{"formula": "NaLi2In", "sg": "Fm-3m", "xc": "a learned potential, at 300 K with vibrations, on a structure that the potential relaxed and DFT didn't", "finite-temperature volume V at 300 K (MLIP, vibrations included) [Å^3/atom]": 21.98}
{"formula": "Pd-Cd-In compound Pd2CdIn3", "sg": "Pmma, #51", "xc": "a learned potential, at 300 K with vibrations, on a structure that the potential relaxed and DFT didn't", "finite-temperature volume V at 300 K (MLIP, vibrations included) [Å^3/atom]": 21.35}